Simulation summary

With r²SCAN with the coupling to phonons, we obtain for Ti$_{3}$NbN$_{4}$ (Pm$\bar{3}$m, no. 221) a Sommerfeld coefficient γ in r2SCAN, with any correction for spin-orbit coupling of 17.87 mJ/(mol K²). Calculations on CH$_{5}$SeSBr$_{3}$ (P1, no. 1) with r²SCAN+rVV10 yield an electron mass (along a) of 0.071 m_e, an electron mass (along b) of 9.0 m_e and an electron mass (normal to the ab plane) of 15 m_e.